{"formula": "Mg3MoN4", "sg": "C2/m", "xc": "r2SCAN shifted to the HSE06 gap", "direct absorption edge (α = 1 μm⁻¹) [eV]": 3.29, "theoretical energy difference ΔE (absorption onset minus band gap) [eV]": 0.58, "direct absorption edge (α = 10 μm⁻¹) [eV]": 3.58, "absorption coefficient at 589 nm from direct transitions [per μm]": 0.00, "ideal solar cell efficiency η (thickness L = 0.5 μm, direct absorption) [%]": 1.9}
{"formula": "C₁₄H₁₈Cl₂N₆O₆Pd", "sg": "P1̄", "xc": "r2SCAN+rVV10 shifted to the HSE06 gap", "direct absorption edge (α = 1 μm⁻¹) [eV]": 3.38, "theoretical energy difference ΔE (absorption onset minus band gap) [eV]": 0.05, "direct absorption edge (α = 10 μm⁻¹) [eV]": 4.21, "absorption coefficient at 589 nm from direct transitions [per μm]": 0.00, "ideal solar cell efficiency η (thickness L = 0.5 μm, direct absorption) [%]": 1.7}
{"formula": "MnSiO₃ (manganese(II) metasilicate)", "sg": "C2/c", "xc": "r2SCAN+U shifted to the HSE06 gap", "direct absorption edge (α = 1 μm⁻¹) [eV]": 5.27, "theoretical energy difference ΔE (absorption onset minus band gap) [eV]": 1.05, "direct absorption edge (α = 10 μm⁻¹) [eV]": 7.12, "absorption coefficient at 589 nm from direct transitions [per μm]": 0.00, "ideal solar cell efficiency η (thickness L = 0.5 μm, direct absorption) [%]": 0.0}
{"formula": "Tl3AsO4", "sg": "P63", "xc": "r2SCAN shifted to the HSE06 gap", "direct absorption edge (α = 1 μm⁻¹) [eV]": 3.95, "theoretical energy difference ΔE (absorption onset minus band gap) [eV]": 0.57, "direct absorption edge (α = 10 μm⁻¹) [eV]": 4.09, "absorption coefficient at 589 nm from direct transitions [per μm]": 0.00, "ideal solar cell efficiency η (thickness L = 0.5 μm, direct absorption) [%]": 0.1}
{"formula": "Rb₃FeBr₅", "sg": "Ibam", "xc": "r2SCAN+U+rVV10 shifted to the HSE06 gap", "direct absorption edge (α = 1 μm⁻¹) [eV]": 3.81, "theoretical energy difference ΔE (absorption onset minus band gap) [eV]": 0.23, "direct absorption edge (α = 10 μm⁻¹) [eV]": 5.13, "absorption coefficient at 589 nm from direct transitions [per μm]": 0.00, "ideal solar cell efficiency η (thickness L = 0.5 μm, direct absorption) [%]": 0.2}
{"formula": "C7H2ClF3O2", "sg": "P21/c", "xc": "r2SCAN+rVV10 shifted to the HSE06 gap", "direct absorption edge (α = 1 μm⁻¹) [eV]": 4.43, "theoretical energy difference ΔE (absorption onset minus band gap) [eV]": 0.49, "direct absorption edge (α = 10 μm⁻¹) [eV]": 4.50, "absorption coefficient at 589 nm from direct transitions [per μm]": 0.00, "ideal solar cell efficiency η (thickness L = 0.5 μm, direct absorption) [%]": 0.0}
{"formula": "KZrSnF₇", "sg": "Pmna", "xc": "r2SCAN shifted to the HSE06 gap", "direct absorption edge (α = 1 μm⁻¹) [eV]": 5.45, "theoretical energy difference ΔE (absorption onset minus band gap) [eV]": 0.22, "direct absorption edge (α = 10 μm⁻¹) [eV]": 5.93, "absorption coefficient at 589 nm from direct transitions [per μm]": 0.00, "ideal solar cell efficiency η (thickness L = 0.5 μm, direct absorption) [%]": 0.0}
{"formula": "C₁₄H₆Ag₂N₂NiO₁₀", "sg": "P1̄", "xc": "r2SCAN+rVV10 shifted to the HSE06 gap", "direct absorption edge (α = 1 μm⁻¹) [eV]": 3.60, "theoretical energy difference ΔE (absorption onset minus band gap) [eV]": 0.22, "direct absorption edge (α = 10 μm⁻¹) [eV]": 4.05, "absorption coefficient at 589 nm from direct transitions [per μm]": 0.00, "ideal solar cell efficiency η (thickness L = 0.5 μm, direct absorption) [%]": 1.0}
{"formula": "CsBa₂Br₅", "sg": "P2₁/c", "xc": "r2SCAN+rVV10 shifted to the HSE06 gap", "direct absorption edge (α = 1 μm⁻¹) [eV]": 5.76, "theoretical energy difference ΔE (absorption onset minus band gap) [eV]": 0.13, "direct absorption edge (α = 10 μm⁻¹) [eV]": 6.34, "absorption coefficient at 589 nm from direct transitions [per μm]": 0.00, "ideal solar cell efficiency η (thickness L = 0.5 μm, direct absorption) [%]": 0.0}
{"formula": "KSrBO₃", "sg": "P6₃/mmc", "xc": "r2SCAN shifted to the HSE06 gap", "direct absorption edge (α = 1 μm⁻¹) [eV]": 5.79, "theoretical energy difference ΔE (absorption onset minus band gap) [eV]": 1.25, "direct absorption edge (α = 10 μm⁻¹) [eV]": 7.68, "absorption coefficient at 589 nm from direct transitions [per μm]": 0.00, "ideal solar cell efficiency η (thickness L = 0.5 μm, direct absorption) [%]": 0.0}
{"formula": "CH₅N₅O", "sg": "Fdd2", "xc": "r2SCAN+rVV10 shifted to the HSE06 gap", "direct absorption edge (α = 1 μm⁻¹) [eV]": 5.16, "theoretical energy difference ΔE (absorption onset minus band gap) [eV]": 0.00, "direct absorption edge (α = 10 μm⁻¹) [eV]": 5.24, "absorption coefficient at 589 nm from direct transitions [per μm]": 0.00, "ideal solar cell efficiency η (thickness L = 0.5 μm, direct absorption) [%]": 0.0}
{"formula": "Rb₂Li₂GeO₄", "sg": "P1̄", "xc": "r2SCAN shifted to the HSE06 gap", "direct absorption edge (α = 1 μm⁻¹) [eV]": 5.70, "theoretical energy difference ΔE (absorption onset minus band gap) [eV]": 0.41, "direct absorption edge (α = 10 μm⁻¹) [eV]": 6.36, "absorption coefficient at 589 nm from direct transitions [per μm]": 0.00, "ideal solar cell efficiency η (thickness L = 0.5 μm, direct absorption) [%]": 0.0}
{"formula": "Pb₂Al₂Si₂O₉", "sg": "Pbcn", "xc": "r2SCAN shifted to the HSE06 gap", "direct absorption edge (α = 1 μm⁻¹) [eV]": 4.32, "theoretical energy difference ΔE (absorption onset minus band gap) [eV]": 0.45, "direct absorption edge (α = 10 μm⁻¹) [eV]": 4.82, "absorption coefficient at 589 nm from direct transitions [per μm]": 0.00, "ideal solar cell efficiency η (thickness L = 0.5 μm, direct absorption) [%]": 0.0}
{"formula": "LiPb₂IO₆", "sg": "C2/m", "xc": "r2SCAN shifted to the HSE06 gap", "direct absorption edge (α = 1 μm⁻¹) [eV]": 4.35, "theoretical energy difference ΔE (absorption onset minus band gap) [eV]": 0.24, "direct absorption edge (α = 10 μm⁻¹) [eV]": 4.72, "absorption coefficient at 589 nm from direct transitions [per μm]": 0.00, "ideal solar cell efficiency η (thickness L = 0.5 μm, direct absorption) [%]": 0.0}
{"formula": "Li2ScAlS4", "sg": "Imma", "xc": "r2SCAN shifted to the HSE06 gap", "direct absorption edge (α = 1 μm⁻¹) [eV]": 2.87, "theoretical energy difference ΔE (absorption onset minus band gap) [eV]": 0.12, "direct absorption edge (α = 10 μm⁻¹) [eV]": 3.56, "absorption coefficient at 589 nm from direct transitions [per μm]": 0.00, "ideal solar cell efficiency η (thickness L = 0.5 μm, direct absorption) [%]": 6.1}
{"formula": "BaInBrCl₂", "sg": "P2₁/m", "xc": "r2SCAN+rVV10 shifted to the HSE06 gap", "direct absorption edge (α = 1 μm⁻¹) [eV]": 4.03, "theoretical energy difference ΔE (absorption onset minus band gap) [eV]": 0.02, "direct absorption edge (α = 10 μm⁻¹) [eV]": 4.10, "absorption coefficient at 589 nm from direct transitions [per μm]": 0.00, "ideal solar cell efficiency η (thickness L = 0.5 μm, direct absorption) [%]": 0.0}